Simulation summary

Q: What does r²SCAN with HSE06 band edges give for antisite titanium on the scandium sublattice (Ti_Sc) in CaSc₂TiO₆ (space group No. 146) (3a site (0, 0, 0.22), most favorable growth conditions for the defect) (remark: further charges may be stable)?
A: The formation energy with Fermi level in mid gap is -1.65 eV.

Q: What does DFT (r2SCAN) give for YCo (space group No. 221)?
A: The shear modulus is 49 GPa and the Young's modulus is 121 GPa.

Task: estimate the PBEsol with spin–orbit coupling result for Sc₃PtAl₃Ge₂ (space group No. 189).
Answer: plasma energy (a) 3.2 eV and plasma energy (c) 2.6 eV

Q: What does DFT (r2SCAN) give for K₃PdH₃(112) surface (space group No. 136) (remark: perhaps lowered by a distortion)?
A: The surface energy is 0.31 J/m2.

Q: What does DFT (r2SCAN) give for Sc8Ge3PTe4 (space group R-3m)?
A: The unscreened plasma energy of free electrons is 2.69 eV, the least unscreened plasma energy over polarisations is 2.39 eV, the lowest plasmon is 0.63 eV, the width of clear window above plasmon is 0.00 eV, the sunlight absorbed by an opaque piece is 58 % and the daylight through a 10 nm film is 36 %.

Q: What does DFT (r2SCAN) give for NaCaAsO4 (space group Pnma) (at 600 K)?
A: The frequency below which heat is carried (50%) is 59 cm-1 and the frequency below which heat is carried (90%) is 142 cm-1.

Q: What does DFT (r2SCAN) give for a NbTe₂/O-terminated diamond(100) Schottky contact?
A: The interface energy is -1.17 J/m².

Task: estimate the r²SCAN and HSE06 result for double perovskite LiSm₂IrO₆.
Answer: electronic permittivity 5.19, ionic permittivity 13.5, refractive index 2.28, birefringence 0.153, reflectance below the gap 0.152 and electronic polarisability 16.3 Å³ per formula unit